Calculated properties

Crystal; Symmetry; Theory; Remark; Result
CuO3Si; Pmma; r2SCAN+rVV10; -; "3d orbital population per Cu atom (occupied states) 9.2; DOS-weighted average of E − E_VBM over occupied Cu 3d states -2.04 eV; 3p orbital population per Si atom (occupied states) 0.9; DOS-weighted average of E − E_VBM over occupied Si 3p states -5.92 eV; 2p orbital population per O atom (occupied states) 5.2; DOS-weighted average of E − E_VBM over occupied O 2p states -4.27 eV"
Cu2LaO2PuS2; P4mm; r2SCAN; -; saturation magnetic polarisation Js 0.44 T
Ni(001) on Zr-ended CaZrO3(010) (orthorhombic perovskite structure); -; r2SCAN+rVV10; this method failed a lab check: a work of adhesion's change between two substrates; "interfacial work of separation 1.87 J m⁻²; work of adhesion Wad (at most 2γ_metal) 1.87 J m⁻²; wetting angle 111 °"
AgInSr3; Cmcm; r2SCAN; -; "Bader partial charge averaged over Sr sites 1.12 e; Bader partial charge averaged over Ag sites -1.48 e; Bader partial charge averaged over In sites -1.87 e"